Simulation summary

Task: estimate the r2SCAN+rVV10 result for a-SiO2–Al2O3 (86.4 mol% SiO2, 13.6 mol% Al2O3) (remark: a learned potential made the glass; the cells have voids).
Answer: mass per unit volume 2.29 g/cm³

Q: What does HSE06 + spin-orbit coupling give for electrons in ReO3-type UO3?
A: The thermoelectric power at 900 K and a carrier density of 1e+18 cm⁻³ is -854 uV/K, the thermoelectric power at 900 K and a carrier density of 1e+19 cm⁻³ is -656 uV/K, the thermoelectric power at 900 K and a carrier density of 1e+20 cm⁻³ is -458 uV/K and the thermoelectric power at 900 K and a carrier density of 1e+21 cm⁻³ is -261 uV/K.

Q: What does DFT (r2SCAN) give for NpPtMg2O8 (Cmmm, orthorhombic)?
A: The Fermi-level density of states is 0.25 per eV per atom.

Task: estimate the DFT (r2SCAN) result for MnRh4Al3 (I4/mmm).
Answer: manganese 3d density of states at the Fermi energy per eV per manganese atom 0.18, rhodium 4d density of states at the Fermi energy per eV per rhodium atom 0.15 and aluminum 3p density of states at the Fermi energy per eV per aluminum atom 0.091

Q: What does DFT (r2SCAN) give for MgGeTeO6 (P-31c, trigonal) (remark: without LO-TO splitting)?
A: The maximum zone-center phonon frequency (no LO-TO splitting) is 751 cm^-1.

Q: What does r2SCAN with HSE06 band edges give for H(i) in WSr3O6 (P21/c, monoclinic) (growth conditions most conducive to defect formation) (remark: further charges may be stable)?
A: The formation energy at the VBM for charge state +1 is -2.12 eV, the formation energy at the VBM for charge state 0 is 1.43 eV and the formation energy at the VBM for charge state -1 is 6.30 eV.

Task: estimate the hybrid DFT (HSE06) result for HfTe (P-6m2, hexagonal).
Answer: DOS near EF (about ±0.4 eV) 0.124 states/eV per atom

Task: estimate the DFT (r2SCAN) result for InSrAsO (P63mc, hexagonal).
Answer: effective longitudinal optical phonon frequency 35 meV

Q: What does r2SCAN+rVV10 give for In7Ag5Sr (Imm2, orthorhombic)?
A: The total magnetic moment per atom is 0.00 μB per atom.

Q: What does DFT (r2SCAN) give for Bi9LaBa10O30 (P-1, triclinic)?
A: The electron density-of-states effective mass is 1.4 m₀, the effective DOS Nc (T = 300 K) is 4e+19 cm^-3, the energy separation to the next conduction band is 0.16 eV, the effective mass of a hole (m*h) is 0.88 m₀, the DOS effective mass m*_DOS (holes) is 1.8 m₀ and the effective density of states for holes at T = 300 K is 5.8e+19 cm^-3.

Task: estimate the r2SCAN+U result for Ni2FeNbO6 (R3).
Answer: B/G 2.50, speed of longitudinal sound waves 7.16 km/s, shear wave velocity 3.66 km/s, average sound velocity 4.10 km/s, Debye characteristic temperature 558 K and amorphous limit of the lattice thermal conductivity 1.7 W m⁻¹ K⁻¹

Q: What does DFT (r2SCAN) give for the Ge 3d core level of FeCu4Ge2S7 (C2, monoclinic) (reference: germanium, in space group 227)?
A: The core-electron binding energy (CEBE) measured from the VB top is 30.39 eV, the core-level ΔEb is 1.03 eV, the initial-state component of the XPS chemical shift is 1.05 eV and the BE shift due to core-hole screening is -0.02 eV.